CrIrO$_4$ (space group P2/c)
functional: r²SCAN+U
E$_f$: -1.53 eV per atom

Ru$_2$InP (space group Pmmn), Mössbauer signal from 99Ru nuclei
functional: r²SCAN
Ru isomer shift δ (vs. Ru metal): -0.55 mm/s
electric quadrupole interaction parameter eQV_zz for ruthenium: 0.51 mm/s
main component V$_{zz}$ of the EFG tensor at Ru: 6.64 ×10²¹ V/m²
EFG asymmetry (Ru): 0.30

LiTlZnO$_3$ (space group C222$_1$)
functional: r²SCAN+rVV10
density: 7.06 g/cm^3
formation energy with respect to competing phases: 37 meV atom⁻¹
atomization energy per atom: 3.77 eV per atom

amorphous Si80Mg20 oxynitride with 16% N
functional: r²SCAN+rVV10
remark: a learned potential made the glass
density: 2.61 g/cm^3

Cu$_3$PSe$_3$S (space group Cm), p-type conduction
functional: HSE06 + SOC
largest ratio of power factor to scattering time at 300 K: 15 ×10¹⁰ W/(m K² s)
largest ratio of power factor to scattering time at 600 K: 52 ×10¹⁰ W/(m K² s)
largest ratio of power factor to scattering time at 900 K: 86 ×10¹⁰ W/(m K² s)

C$_6$H$_6$O$_6$U (space group Pnnm)
functional: HSE06
calculated E$_g$ (direct): 4.01 eV
calculated fundamental gap including spin–orbit effects: 3.90 eV
calculated smallest direct gap including spin–orbit coupling (SOC): 3.90 eV

LaSc$_2$Ga$_4$ (space group Immm)
functional: r²SCAN
lanthanum 5d density of states at the Fermi energy per eV per lanthanum atom: 0.72
lanthanum 4f density of states at the Fermi energy per eV per lanthanum atom: 0.087
scandium 3d density of states at the Fermi energy per eV per scandium atom: 1.08
gallium 4s density of states at the Fermi energy per eV per gallium atom: 0.022
gallium 4p density of states at the Fermi energy per eV per gallium atom: 0.22

AuGeSiP3 (space group Cm)
functional: OFR2
average DOS within approximately ±0.2 eV of the Fermi level: 0.110 states/eV per atom

GeMoO$_4$ (space group I4$_1$md)
functional: r²SCAN0
calculated bandgap: 1.73 eV

Gd$_2$NiO$_4$(101) surface (space group I4/mmm), terminated by NiO over O, from the bulk band edges
functional: HSE06
E$_{vac}$ − E$_{CBM}$: 1.91 eV

La2Zn6Ge3 (space group P-62m), holes
functional: r²SCAN + SOC
remark: The undoped crystal's own electrons and holes change the coefficient by 10 μV/K or more up to 10²⁰ per cm³ at 300 K, up to 10²⁰ at 600 K and up to 10²¹ at 900 K, and the second set's often at heavier doping and lower temperature too. Those values, of which some even have their sign reversed, hang on the overlap, and on giving electrons and holes the same relaxation time. r2SCAN can close a real gap. HSE06 gives these bands no gap
largest ratio of power factor to scattering time at 300 K: 8.7 ×10¹⁰ W/(m K² s)
largest ratio of power factor to scattering time at 600 K: 22 ×10¹⁰ W/(m K² s)
largest ratio of power factor to scattering time at 900 K: 25 ×10¹⁰ W/(m K² s)

Ti4TaV3Mn2 (space group Amm2), +3% uniaxial strain along [100]
functional: HSE03+SOC
average DOS within approximately ±0.2 eV of the Fermi level: 0.919 states/eV per atom

Cs$_3$KCa$_2$F$_9$ (space group P-3m1)
functional: r²SCAN
cell volume per atom: 20.2 Å³/atom

BaAgAl$_2$Sn (space group I4mm)
functional: r²SCAN
main component V$_{zz}$ of the EFG tensor at Ba: 4.25 ×10²¹ V/m²
EFG asymmetry (Ba): 0.00
Ba quadrupolar coupling magnitude: 24.3 MHz
frequency of the uppermost Ba NQR line: 12.1 MHz
main component V$_{zz}$ of the EFG tensor at Ag: 0.10 ×10²¹ V/m²
EFG asymmetry (Ag): 0.00

BiInTa$_2$O$_8$(010) surface (space group P-1)
functional: r²SCAN+rVV10
E$_{surf}$: 1.09 J m-2

orthorhombic Ca$_3$SiO(110) on a zircon-type ZrSiO$_4$(100) substrate
functional: r²SCAN+rVV10
work of separation W$_{sep}$: 1.25 J m-2
shortest interatomic distance across the interface: 2.31 angstrom
potential step due to the interface dipole: -1.06 eV

RuRh$_2$Ga$_3$ (space group P-3m1)
functional: r²SCAN
nearest-neighbour Ru–Ga distance: 2.56 angstrom
nearest-neighbour Rh–Ga distance: 2.58 angstrom

WB$_6$O$_{12}$ (space group R-3)
functional: r²SCAN
modulus of rigidity (G): 20 GPa
modulus of elasticity: 50 GPa

Th$_2$N$_2$Se(11-20) surface (space group P-3m1), 4.0 Å film
functional: r²SCAN+SOC
remark: doubtful: it includes the strain energy of another functional's geometry
E$_{surf}$: 1.14 J m-2

Al$_2$BiAs (space group I-42d), mobile electrons
functional: HSE06 + SOC
maximum power factor divided by relaxation time at 300 K with a Seebeck coefficient magnitude of at least 100 μV/K: 8.5 ×10¹⁰ W/(m K² s)
maximum power factor divided by relaxation time at 600 K with a Seebeck coefficient magnitude of at least 100 μV/K: 33 ×10¹⁰ W/(m K² s)

CaCoSi$_2$O$_6$ pyroxene
functional: r²SCAN+U and HSE06
centre of the most intense infrared absorption band: 864 cm⁻¹
band strength A of the most intense IR absorption: 1078 km/mol
summed IR intensity ΣI_IR: 7110 km/mol
frequency of the highest polar LO mode: 1130 cm⁻¹

BaLaCuS$_3$ (space group Pnma), mobile electrons
functional: HSE06 + SOC
Seebeck coefficient α for a doping density of 1e+18/cm³ at 600 K: -556 μV K⁻¹
Seebeck coefficient α for a doping density of 1e+19/cm³ at 600 K: -359 μV K⁻¹
Seebeck coefficient α for a doping density of 1e+20/cm³ at 600 K: -170 μV K⁻¹
Seebeck coefficient α for a doping density of 1e+21/cm³ at 600 K: -37 μV K⁻¹

InAl$_4$SbAs$_4$ (space group R3m), +1% biaxial strain in the (11-20) plane, other dimensions held
functional: HSE06
calculated bandgap: 1.18 eV

YFeSbO6 (space group P312)
functional: r²SCAN+U
K$_0$: 151 GPa